Calculated properties

At the r2SCAN level, the V-Ni-Cu compound V3Ni9Cu2 (No. 65) shows a total magnetic moment of 0.00 μB per formula unit.
According to HSE06, Cs2F6InNa double perovskite has a total magnetic moment of 0.00 μB per formula unit.